Q: What does HSE06 hybrid DFT give for LiCrVO4 in Imma?
A: The unit cell volume is 279.4 Å³, the number of atoms in the cell is 28 and the volume per atom is 9.980 Å³.

Task: estimate the r2SCAN meta-GGA result for RbSb(CO3)F2 in P1, #1.
Answer: unit cell volume (8 atoms) 147.4 Å³